Ag3Ge (space group Pm-3m) by DFT-LDA → density of states within about 0.2 eV of the Fermi level 0.305 states/eV per atom, mean Fermi velocity 10.66 10⁵ m/s, shear modulus (Hill average) 27.88 GPa, Young's modulus (Hill average) 77.77 GPa, elastic constant C11 147.8 GPa, elastic constant C12 110.8 GPa